Compound; Symmetry; Functional; Cell volume V (hexagonal axes) [Å³]; Number of atoms in the cell; Volume per atom [Å³]
GaSiP; No. 160; GGA-PBEsol; 361.2; 18; 20.07